First-principles data

compound; space group; case; functional; remark; theoretical band gap Eg [eV]; measured
LaCu2InO4; P-3m1; +3% biaxial strain in the (0001) plane; r²SCAN; -; 0.5; -
WTiSi2; P4mm; in the WMoSi2 lattice; AM05; -; 0.0; -
V4CuAgGa2; Pm; -; HSE06; -; 0.0; -
BaCa2Y6O12; P-6; -; r²SCAN; -; 3.6; -
ordered ZrSe0.75S0.25; C2; -; PBEsol; -; 0.0; -
Sr11Re4O24; I41/a; -; HSE06; -; 1.1; -
Ca2Pd6Sb; C2/m; (100) face, t_film = 19.0 Å; HSE06; -; 0.0; -
NaAgPdCl6; P42nm; -; HSE06; -; 1.3; -
Rh2Cu3Al3; P-62m; -; r²SCAN; -; 0.0; -
K3Na2IrO6; C2/m; -; HSE06; -; 0.9; -
Tl2InBr5; I4mm; -; r2SCAN+rVV10; -; 2.9; -
CrMnAsP; P21; 2 + 2 superlattice; HSE12; -; 0.0; -
pyrochlore cadmium pyrotantalate; -; -; LC-ωPBE; -; 9.0; band gap 3.35 eV
Li2SO4·H2O; P21; on the r2SCAN structure; G0W0 from r2SCAN; -; 9.8; -
Nb2CP MAX phase; -; -; r²SCAN; -; 0.0; -
barium manganite; P-6m2; -; HSE06; -; 3.5; -
NbWO5; C2/c; -; HSE06; -; 1.1; -
TlU2O6; Imma; -; HSE06; -; 2.9; -
Ca4N2HBr; R-3m; -; HSE12; -; 3.6; -
HfSn2S6; R-3; at 0.5 GPa; DD-r2SCANH; -; 1.7; -
yttrium diselenide; Immm; -; HSE06; -; 0.9; -
Ag2Cd2InGa; Pm; -; HSE06; doubtful: it relaxed to a cell whose proportions differ from the given one's by over 8%; 0.0; -
HfV2O6; Pbcn; -; r2SCANh; -; 1.5; -
Bi2AlS4Br; C2/m; -; HSE06; -; 2.5; -
Pd8Au2S; P-1; -; HSE06; -; 0.0; -
Hf3Sn2O8; Pc; -; HSE06; -; 3.1; -
InAl3P3Sb; Pmm2; on the lattice of GaAl3P3Sb; LDA; -; 0.7; -
Li2HfZn3; P4/mmm; -; WC; -; 0.0; -
yttrium carbonate; I2_13; -; GW (G0W0 from r2SCAN); -; 9.1; -
Cs2OsO2Cl4; I4/mmm; -; r2SCAN+rVV10; -; 1.8; -
SrCaMgS3; C2/c; -; WC; -; 2.5; -
LaRuO4F; C2/m; -; HSE06; -; 2.4; -